Calculated properties

At the r2SCAN with HSE06 band edges level, an O monovacancy (V_O) in scheelite-type CaMoO4 (I4_1/a) (in the growth that favours it most) (remark: further charges may be stable) shows a defect formation energy ΔH_D,q (q = +2, E_F = E_V) of -3.98 eV, a defect formation energy ΔH_D,q (q = +1, E_F = E_V) of -1.60 eV and a defect formation energy ΔH_D,q (q = 0, E_F = E_V) of 2.08 eV.
According to DFT-r2SCAN, Zr3Ge2 (P4/mbm) has a B_0 of 131 GPa.
According to DFT-r2SCAN, Sc2TiPt9 (P4/mmm) (remark: metallic, and in good metals electrons carry most of the heat) has a bulk modulus divided by modulus of rigidity of 2.23, a longitudinal sound velocity of 4.68 km/s, a v_t of 2.48 km/s, a Debye sound velocity v_D of 2.77 km/s, a Debye temperature of 331 K and a κ_ph,min of 0.86 W m⁻¹ K⁻¹.
At the DFT-r2SCAN level, Ti2Se (P4/nmm) shows a shear modulus of 34 GPa and a Young's modulus E of 81 GPa.